First-principles data

spin-polarised G0W0@HSE06 (with r2SCAN+U's spin-orbit coupling added) run on Li4NbO5 [C2/c, monoclinic] finished: splitting of the conduction edge between the spins by G0W0 from HSE06 with spin-orbit coupling = 2.81 eV, margin from the conduction edge up to the lowest empty d level by G0W0 from HSE06 with spin-orbit coupling = 2.80 eV